r2SCAN+U gives Pu2AcCs2O7 (I4/mmm, No. 139) a shortest Pu–O bond length of 2.02 angstrom, a shortest Ac–O bond length of 2.80 angstrom and a shortest Cs–O bond length of 3.08 angstrom.
DFT-r2SCAN predicts that Ta3Zr4 (P6/mmm, No. 191) has a minimum Zr–Zr interatomic distance of 2.65 angstrom and a minimum Ta–Ta interatomic distance of 2.73 angstrom.
DFT-r2SCAN gives SrPtOsO6 (P312) a shortest Os–O bond length of 1.93 angstrom, a shortest Pt–O bond length of 2.00 angstrom and a shortest Sr–O bond length of 2.53 angstrom.
DFT-r2SCAN predicts that Al2Cu5Mn (P4/mmm, No. 123) has a shortest Cu–Al bond length of 2.52 angstrom, a minimum Cu–Cu interatomic distance of 2.52 angstrom and a shortest Mn–Cu bond length of 2.55 angstrom.
DFT-r2SCAN predicts that CrPt2 (I4/mmm) has a shortest Cr–Pt bond length of 2.67 angstrom.
DFT-r2SCAN predicts that Mo2N (Pmmn, No. 59) has a shortest Mo–N bond length of 2.11 angstrom.
DFT-r2SCAN predicts that Cr19S30 (P-1) has a shortest Cr–S bond length of 2.31 angstrom.
DFT-r2SCAN gives Ga2RuMg3 (Immm, No. 71) a shortest Ru–Ga bond length of 2.52 angstrom, a shortest Mg–Ru bond length of 2.73 angstrom and a shortest Mg–Ga bond length of 2.78 angstrom.
DFT-r2SCAN gives La4Cu3O4Se4 (I-42m) a shortest La–O bond length of 2.37 angstrom and a shortest Cu–Se bond length of 2.46 angstrom.
DFT-r2SCAN predicts that Zn2DyGdAs2O2 (P4mm, No. 99) has a shortest Dy–O bond length of 2.24 angstrom, a shortest Gd–O bond length of 2.28 angstrom and a shortest Zn–As bond length of 2.54 angstrom.
DFT-r2SCAN gives AgAu2Zn (P4/mmm) a shortest Au–Zn bond length of 2.70 angstrom and a shortest Ag–Au bond length of 2.92 angstrom.
r2SCAN+rVV10 gives PaRbI6 (C2/m, No. 12) a shortest Pa–I bond length of 2.93 angstrom and a shortest Rb–I bond length of 3.69 angstrom.
DFT-r2SCAN predicts that SnCu2La2 (Cmmm, No. 65) has a minimum Cu–Cu interatomic distance of 2.58 angstrom, a shortest Cu–Sn bond length of 2.88 angstrom and a shortest La–Cu bond length of 3.05 angstrom.
DFT-r2SCAN gives CeNp5S6 (C2/m) a shortest Np–S bond length of 2.80 angstrom and a shortest Ce–S bond length of 2.87 angstrom.
r2SCAN+rVV10 predicts that RhCa4 (Cmce, No. 64) has a shortest Ca–Rh bond length of 2.72 angstrom.
DFT-r2SCAN gives Rb2NpRu3O12 (P2) a shortest Ru–O bond length of 1.85 angstrom, a shortest Np–O bond length of 2.04 angstrom and a shortest Rb–O bond length of 3.02 angstrom.
DFT-r2SCAN predicts that Zn4Y3Si4 (Immm, No. 71) has a minimum Si–Si interatomic distance of 2.32 angstrom, a shortest Zn–Si bond length of 2.33 angstrom, a shortest Y–Zn bond length of 3.06 angstrom and a shortest Y–Si bond length of 3.09 angstrom.
DFT-r2SCAN gives Zn2AgZr (Cmcm, No. 63) a minimum Zn–Zn interatomic distance of 2.45 angstrom, a shortest Ag–Zn bond length of 2.60 angstrom and a shortest Zr–Ag bond length of 2.88 angstrom.
DFT-r2SCAN gives Fe4CaSb12 skutterudite a shortest Fe–Sb bond length of 2.57 angstrom and a shortest Ca–Sb bond length of 3.43 angstrom.
DFT-r2SCAN predicts that SnAu6AgBa2 (C2/m, No. 12) has a shortest Au–Sn bond length of 2.75 angstrom, a shortest Ag–Au bond length of 2.76 angstrom and a shortest Ba–Au bond length of 3.38 angstrom.
r2SCAN+U gives Co3Mn3V2O16 (P1) a shortest V–O bond length of 1.73 angstrom, a shortest Co–O bond length of 1.83 angstrom and a shortest Mn–O bond length of 1.85 angstrom.
r2SCAN+rVV10 gives Ba2GaTe4 (P21/m) a shortest Ga–Te bond length of 2.58 angstrom and a shortest Ba–Te bond length of 3.48 angstrom.
DFT-r2SCAN predicts that AgCu2PtSc4 (R-3m, No. 166) has a shortest Sc–Pt bond length of 2.78 angstrom, a shortest Sc–Cu bond length of 2.80 angstrom and a shortest Sc–Ag bond length of 2.88 angstrom.
r2SCAN+rVV10 gives Rb4P2S6 (P2_1/c, No. 14) a shortest P–S bond length of 2.01 angstrom and a shortest Rb–S bond length of 3.22 angstrom.
r2SCAN+rVV10 gives VRb2Se5 (C2, No. 5) a shortest V–Se bond length of 2.25 angstrom, a minimum Se–Se interatomic distance of 2.43 angstrom and a shortest Rb–Se bond length of 3.39 angstrom.
DFT-r2SCAN predicts that Ga5Lu3 (Pnma, No. 62) has a minimum Ga–Ga interatomic distance of 2.61 angstrom and a shortest Lu–Ga bond length of 2.77 angstrom.
DFT-r2SCAN predicts that PtNi2Ca (R-3m, No. 166) has a shortest Ni–Pt bond length of 2.52 angstrom, a shortest Ca–Ni bond length of 2.92 angstrom and a shortest Ca–Pt bond length of 2.92 angstrom.
DFT-r2SCAN gives CaCu2O3 (Pmmn) a shortest Cu–O bond length of 1.87 angstrom and a shortest Ca–O bond length of 2.23 angstrom.
r2SCAN+rVV10 predicts that Be2PbTl2F8 (R-3m, No. 166) has a shortest Be–F bond length of 1.54 angstrom, a shortest Pb–F bond length of 2.52 angstrom and a shortest Tl–F bond length of 2.61 angstrom.
DFT-r2SCAN gives Cr5KS8 (C2/m, No. 12) a shortest Cr–S bond length of 2.36 angstrom and a shortest K–S bond length of 3.33 angstrom.
r2SCAN+rVV10 predicts that TiLa2Rb2S6 (C2/m, No. 12) has a shortest Ti–S bond length of 2.48 angstrom, a shortest La–S bond length of 2.86 angstrom and a shortest Rb–S bond length of 3.29 angstrom.
DFT-r2SCAN gives Ru2EuGeAs (I4mm, No. 107) a shortest Ru–As bond length of 2.42 angstrom, a shortest Ru–Ge bond length of 2.43 angstrom and a shortest Eu–As bond length of 3.30 angstrom.